Computed values

[r²SCAN] Mg5Pd2 [P6_3/mmc, hexagonal]: lowest principal plasma energy = 4.40 eV, ratio of the second-largest to the largest principal plasma energy = 0.74
[r²SCAN] NaLa3O4 [Pm-3m, cubic]: lowest principal plasma energy = 4.77 eV, ratio of the second-largest to the largest principal plasma energy = 1, planar-surface αs = 41 %, T_vis (daylight, 10 nm thick film) = 91 %, plasmonic FOM (−Re ε/Im ε) at 633 nm = 1.84, R(633 nm) = 65 %